Simulation summary

Calculations on LiMn2F6 (space group Pc) with PBE+U yield a conventional cell volume (Z = 2) of 222.3 Å³ and a volume per atom of 12.35 Å³.

With HSE06, we obtain for TlCu3S2 (space group R-3m) a volume of the unit cell (hexagonal axes) of 449.5 Å³ and a number of atoms in the cell of 18.

Calculations on Al6GaP3As4 (space group No. 12) with SCAN+rVV10 yield a volume of the conventional unit cell (Z = 2) of 482.9 Å³.

With optB88-vdW, we obtain for ZnCoY2C (space group No. 123) a volume of the conventional unit cell (Z = 1) of 89.62 Å³ and a volume per atom of 17.92 Å³.

With SevenNet-0 (machine-learned potential), we obtain for LaLuCu2O2Se2 (space group P4mm) a cell volume of 136.6 Å³ and a number of formula units Z of 1.

With GFN1-xTB (tight binding), we obtain for Mo2NbS3Se3 (space group No. 156) (remark: doubtful: it relaxed to a cell whose proportions differ from the given one's by over 8%) a conventional cell volume (9 atoms) of 161.1 Å³.

Calculations on AgCsSe (space group No. 63) with PBE yield a unit cell volume of 468.4 Å³ and a number of atoms in the cell of 12.

With r2SCAN+D3(BJ), we obtain for epsilon-TeI4 a cell volume V (80 atoms) of 3419 Å³.

With PBEsol, we obtain for ZrNb4N5 (space group No. 166) a volume of the conventional unit cell (hexagonal axes, Z = 3) of 321.7 Å³.

With r2SCAN+rVV10, we obtain for KNaCa2Cl6 (space group R3) a unit cell volume (hexagonal axes) of 827.7 Å³, a number of atoms in the cell of 30 and a volume per atom of 27.59 Å³.

Calculations on Mo2CaO4 (space group No. 227) with r2SCAN+U yield a cell volume (Z = 8) of 764.4 Å³ and a volume per atom of 13.65 Å³.

With revPBE+D3(BJ), we obtain for Al2SeS (space group No. 187) a conventional cell volume (8 atoms) of 177.9 Å³ and a volume per atom of 22.23 Å³.

Calculations on Cd4SSeTe2 (space group No. 38) with Stillinger-Weber (force field) yield a unit cell volume of 478.9 Å³ and a number of atoms in the cell of 16.

With r2SCAN, we obtain for Si4BC4P (space group R3m) a unit cell volume (hexagonal axes, 30 atoms) of 320.7 Å³ and a volume per atom of 10.69 Å³.

With optB88-vdW, we obtain for Hf2NSe (space group No. 160) a unit cell volume (hexagonal axes, 12 atoms) of 186.0 Å³.

Calculations on Zn3Hg2Se4Te (space group No. 160) with r2SCAN yield a unit cell volume (hexagonal axes) of 796.3 Å³ and a number of atoms in the cell of 30.

With r2SCAN+rVV10, we obtain for Ba4AsPI2 (space group No. 10) a unit-cell volume of 324.6 Å³ and a number of atoms in the cell of 8.

With HSE12s, we obtain for Co6TaZrSc4 (space group No. 139) a cell volume V (Z = 2) of 403.7 Å³ and a volume per atom of 16.82 Å³.

With r2SCAN+rVV10, we obtain for Bi3Sr3Ba4KTe3 (space group No. 146) a cell volume V (hexagonal axes, Z = 3) of 1645 Å³.

With SCAN, we obtain for WNa2O4 (space group No. 227) a unit cell volume (Z = 8) of 735.8 Å³.

With r2SCAN+rVV10, we obtain for Zr3Rh2IrBi3 (space group P3m1) a volume of the conventional unit cell (9 atoms) of 196.3 Å³ and a volume per atom of 21.81 Å³.

Calculations on GaHg2AgS4 (space group No. 121) with r2SCAN yield a volume of the conventional unit cell of 379.6 Å³ and a number of formula units Z of 2.

With r2SCAN, we obtain for SrGeN (space group No. 129) a unit cell volume (6 atoms) of 111.5 Å³.

With r2SCAN, we obtain for NbBa2TlO6 (space group No. 225) a volume of the unit cell (40 atoms) of 599.6 Å³ and a volume per atom of 14.99 Å³.